Simulation summary

Crystal  Theory  Remark  Harmonic phonon specific heat at 500 K [J/g·K]  Harmonic phonon specific heat at 600 K [J/g·K]
amorphous Si85B15 oxynitride with 50% N  r2SCAN+rVV10  a learned potential made the glass  0.991  1.07